Calculated properties

According to r²SCAN, RhSnSr [P4/nmm] (under uniaxial strain of +1% in the [110] direction) has a softest optical mode frequency at q = 0 (negative if unstable) of 77.78 cm-1.